Computed values

Within r2SCAN+rVV10, ScDySb [#129] is found to have a size of the spin moment μ_S per scandium atom with spin-orbit interaction, neglecting 4f moments of 0.29 μ_B and a net non-4f spin moment including spin–orbit interaction of 0.38 μB per formula unit.
PuHoK2O6 [#225] was studied in DFT (r2SCAN), where its size of the spin moment μ_S per plutonium atom with spin-orbit interaction, neglecting 4f moments equals 1.09 μ_B.
Within r2SCAN+U, CrSmTeO6 [#163] is found to have a size of the spin moment μ_S per chromium atom with spin-orbit interaction, neglecting 4f moments of 2.43 μ_B.